Calculated properties

[PBEsol] orthorhombic Ga6IrCo (space group Pmn2_1): cell volume V (Z = 2) = 262.0 Å³
[r²SCAN] tetragonal GdKS4 (space group P4/nbm): volume of the conventional unit cell (Z = 2) = 283.2 Å³